monoclinic Bi2OTe2 (C2/m, No. 12) | SevenNet-0+D3(BJ) (machine-learned potential) | volume: 27.1 Å³/atom